compound & symmetry & method & remark & resistivity at 600 K by DMFT [μΩ cm] \\
\hline
MnPt7 & Fm-3m & r2SCAN+DMFT at 600 K with a fixed double counting, paramagnetic, with an assumed rate for phonons & with mostly assumed scattering & 15 \\
C14 Laves phase Fe$_{2}$Ti & - & r2SCAN+DMFT at 600 K with a fixed double counting, paramagnetic, with an assumed rate for phonons & - & 99 \\